We ran r²SCAN on glaserite-type K₃YbV₂O₈ and found that its mean K Bader volume is 19.4 Å3, its mean Yb Bader volume is 12.1 Å3, its mean V Bader volume is 7.5 Å3 and its mean O Bader volume is 17.4 Å3.
We ran r²SCAN on NaPdH3 (Pm-3m) and found that its mean Na Bader volume is 8.2 Å3, its mean Pd Bader volume is 19.0 Å3 and its mean H Bader volume is 6.2 Å3.
We ran r²SCAN on MnZr₄S₈ (F4̄3m) and found that its mean Mn Bader volume is 14.3 Å3, its mean Zr Bader volume is 12.9 Å3 and its mean S Bader volume is 28.4 Å3.
When SrRhPdSn2 (P4/nmm) is calculated with r²SCAN, the mean Sr Bader volume is 19.2 Å3, the mean Rh Bader volume is 22.6 Å3, the mean Pd Bader volume is 24.8 Å3 and the mean Sn Bader volume is 23.3 Å3.
When Tl2SnCl6 (Fm-3m) is calculated with r2SCAN+rVV10, the mean Tl Bader volume is 30.2 Å3, the mean Sn Bader volume is 12.1 Å3 and the mean Cl Bader volume is 28.0 Å3.
When Zr₂AlAs (Amm2) is calculated with r²SCAN, the mean Zr Bader volume is 16.8 Å3, the mean Al Bader volume is 16.5 Å3 and the mean As Bader volume is 25.4 Å3.
We ran r²SCAN on Mg₃Al (Imm2) and found that its mean Mg Bader volume is 9.7 Å3 and its mean Al Bader volume is 41.5 Å3.
When CeUVO₆ (P3̄1c) is calculated with r2SCAN+U, the mean Ce Bader volume is 18.6 Å3, the mean U Bader volume is 14.3 Å3, the mean V Bader volume is 7.9 Å3 and the mean O Bader volume is 14.7 Å3.
When GaSbCl₆ (P2₁/c) is calculated with r2SCAN+rVV10, the mean Ga Bader volume is 10.8 Å3, the mean Sb Bader volume is 22.6 Å3 and the mean Cl Bader volume is 31.9 Å3.
We ran r²SCAN on MgAuIn₂ (Cmcm) and found that its mean Mg Bader volume is 8.1 Å3, its mean Au Bader volume is 31.0 Å3 and its mean In Bader volume is 24.3 Å3.
When Mn2P4O13 (C2/c) is calculated with r2SCAN+U+rVV10, the mean Mn Bader volume is 8.4 Å3, the mean P Bader volume is 2.8 Å3 and the mean O Bader volume is 15.4 Å3.
We ran r²SCAN on V₄CrGa₄ (I4/mmm) and found that its mean V Bader volume is 12.3 Å3, its mean Cr Bader volume is 12.9 Å3 and its mean Ga Bader volume is 15.9 Å3.
We ran r2SCAN+U on CrRhAsO₆ (P3̄1c) and found that its mean Cr Bader volume is 7.1 Å3, its mean Rh Bader volume is 11.4 Å3, its mean As Bader volume is 5.8 Å3 and its mean O Bader volume is 10.4 Å3.
When La₂Mg₆Ag₃ (P6̄2m) is calculated with r²SCAN, the mean La Bader volume is 26.9 Å3, the mean Mg Bader volume is 13.9 Å3 and the mean Ag Bader volume is 43.7 Å3.
We ran r²SCAN on Ba₂In(OH)₇ (C2/c) and found that its mean Ba Bader volume is 24.7 Å3, its mean In Bader volume is 11.9 Å3, its mean O Bader volume is 17.0 Å3 and its mean H Bader volume is 2.4 Å3.
When LiCa₂AcSe₄ (P2/m) is calculated with r2SCAN+rVV10, the mean Li Bader volume is 4.6 Å3, the mean Ca Bader volume is 14.0 Å3, the mean Ac Bader volume is 24.9 Å3 and the mean Se Bader volume is 39.9 Å3.
We ran r²SCAN on SrCm₂O₄ (Cmcm) and found that its mean Sr Bader volume is 16.9 Å3, its Bader basin volume averaged over Cm sites is 17.5 Å3 and its mean O Bader volume is 15.3 Å3.
We ran r2SCAN+rVV10 on PaPuCl₅ (P2₁/m) and found that its mean Pa Bader volume is 22.5 Å3, its mean Pu Bader volume is 21.0 Å3 and its mean Cl Bader volume is 27.3 Å3.
When RbCeS₂ (R3̄m) is calculated with r2SCAN+rVV10, the mean Rb Bader volume is 28.2 Å3, the mean Ce Bader volume is 20.8 Å3 and the mean S Bader volume is 34.7 Å3.
We ran r²SCAN on Y₄Fe₃In₁₆ (P4/mmm) and found that its mean Y Bader volume is 17.6 Å3, its mean Fe Bader volume is 15.6 Å3 and its mean In Bader volume is 25.8 Å3.
When HfMn (Pm3̄m) is calculated with r²SCAN, the mean Hf Bader volume is 16.9 Å3 and the mean Mn Bader volume is 18.8 Å3.
When CaFe₂In₉ (P6/mmm) is calculated with r²SCAN, the mean Ca Bader volume is 18.7 Å3, the mean Fe Bader volume is 15.3 Å3 and the mean In Bader volume is 25.9 Å3.
When CaVMnP₂ (I4̄m2) is calculated with r²SCAN, the mean Ca Bader volume is 14.0 Å3, the mean V Bader volume is 11.2 Å3, the mean Mn Bader volume is 12.6 Å3 and the mean P Bader volume is 25.3 Å3.
When Sc₃Pd₂Ge₄ (C2/m) is calculated with r²SCAN, the mean Sc Bader volume is 11.7 Å3, the mean Pd Bader volume is 19.6 Å3 and the mean Ge Bader volume is 21.7 Å3.
When Tl₂SeI₂Br₄ (I4/m) is calculated with r2SCAN+rVV10, the mean Tl Bader volume is 31.4 Å3, the mean Se Bader volume is 16.6 Å3, the mean I Bader volume is 40.6 Å3 and the mean Br Bader volume is 33.3 Å3.
We ran r²SCAN on Li₆Nb₂O₇ (P1̄) and found that its mean Li Bader volume is 3.1 Å3, its mean Nb Bader volume is 10.1 Å3 and its mean O Bader volume is 15.4 Å3.
We ran r²SCAN on Y₃Ir₂Ga₂ (Pbcm) and found that its mean Y Bader volume is 16.2 Å3, its mean Ir Bader volume is 27.9 Å3 and its mean Ga Bader volume is 21.4 Å3.
When EuScGe (I4/mmm) is calculated with r²SCAN, the mean Eu Bader volume is 23.4 Å3, the mean Sc Bader volume is 16.4 Å3 and the mean Ge Bader volume is 37.1 Å3.
We ran r2SCAN+U on Mg₆MnVO₈ (P4/mmm) and found that its mean Mg Bader volume is 4.5 Å3, its mean Mn Bader volume is 8.9 Å3, its mean V Bader volume is 9.3 Å3 and its mean O Bader volume is 13.6 Å3.
When YSc₂Ag (Immm) is calculated with r²SCAN, the mean Y Bader volume is 19.7 Å3, the mean Sc Bader volume is 19.2 Å3 and the mean Ag Bader volume is 35.1 Å3.
When MgTi₂W (P4/mmm) is calculated with r²SCAN, the mean Mg Bader volume is 8.2 Å3, the mean Ti Bader volume is 15.2 Å3 and the mean W Bader volume is 29.3 Å3.
We ran r2SCAN+rVV10 on La₂YBi₃ (Immm) and found that its mean La Bader volume is 24.7 Å3, its mean Y Bader volume is 18.4 Å3 and its mean Bi Bader volume is 46.7 Å3.